DFT results

r2SCAN run on IrV/Al2O3 interface (remark: a learned potential made the glass; this method failed a lab check: effective work function on HfO₂) finished: effective work function = 4.236 eV
r2SCAN run on CaSnWO6 [P-31c] finished: rms displacement at 298 K (O, c) = 0.093 Å, rms displacement at 298 K (O, perpendicular to c) = 0.088 Å
r2SCAN run on tetragonal V5Fe4Ru [P4/mmm] finished: electrons per atom (filled shells, V 3d) = 3.9, band centre from the Fermi level (filled shells, V 3d) = -2.42 eV, electrons per atom (filled shells, Fe 3d) = 6.7, band centre from the Fermi level (filled shells, Fe 3d) = -3.02 eV, electrons per atom (filled shells, Ru 4d) = 7.3, band centre from the Fermi level (filled shells, Ru 4d) = -3.51 eV
r2SCAN+rVV10 run on orthorhombic SiC2 [Pbam] finished: least plasma energy over polarisations = 0.56 eV, ratio of the second-greatest to the greatest of the three principal plasma energies = 0.49, share of sunlight that a flat surface absorbs = 67 %, transmittance of daylight through a film 10 nm thick = 88 %, plasmonic quality −ε1/ε2 at 1064 nm = 1.72, reflectance at 1064 nm = 38 %
r2SCAN+rVV10 with HSE06 band edges run on TeO2(100) (paratellurite type) covered by Au(001) finished: electron barrier = 2.05 eV
Meep, on r2SCAN run on Ti2WPd [P4/mmm] finished: wire-grid extinction ratio at 365 nm = 35.3 dB, wire-grid transmittance at 365 nm = 64 %
r2SCAN+rVV10 run on CaFeO4 [I-4], on the lattice of CaRuO4 finished: largest spin moment on one atom = 1.325 μB
r2SCAN run on takedaite (Ca3(BO3)2) finished: formation energy = -3.15 eV per atom; vs expt.: formation enthalpy -3420 kJ/mol (298 K)